Calculated properties

Formula & Space group & Case & Method & Frequency of the lowest Γ-point optical mode (negative values denote imaginary frequencies) [cm^-1] \\
\hline
trigonal Lu2HfN3 & P-3m1 & on the lattice of Y2HfN3 & DFT-HSE06 & 89.80 \\